{"formula": "(109) tetragonal Mn3Os2Ir4 surface", "sg": "I4/mmm", "xc": "r2SCAN", "surface energy [J/m2]": 2.46}
{"formula": "monoclinic K3Ca2RuO6", "sg": "C2/m", "case": "at a temperature of 600 K", "xc": "r2SCAN", "lattice thermal conductivity [W/(m K)]": 2.7, "isotopically pure lattice thermal conductivity [W/(m K)]": 2.7, "lattice thermal conductivity in 100 nm grains [W/(m K)]": 2.3, "lattice thermal diffusivity [mm²/s]": 1.0, "isochoric heat capacity [MJ/(m³ K)]": 2.70, "heat capacity weighted anharmonic linewidth percent of frequency": 4.1}
{"formula": "trigonal Mg2CdO3", "sg": "P-3m1", "case": "at a temperature of 600 K", "xc": "r2SCAN", "lattice thermal conductivity within one 100 nm grain (a) [W/(m K)]": 4.9, "lattice thermal conductivity within one 100 nm grain (b) [W/(m K)]": 4.9, "lattice thermal conductivity within one 100 nm grain (c) [W/(m K)]": 2.4}
{"formula": "rhombohedral NpHO", "sg": "R-3m", "xc": "r2SCAN", "electron density of states mass [m_e]": 4.7, "effective density of conduction states at 300 K [per cm³]": 2.5e+20, "distance to the next conduction band of its spin [eV]": 0.00, "hole mass [m_e]": 5.3, "hole density of states mass [m_e]": 12, "effective density of valence states at 300 K [per cm³]": 1e+21}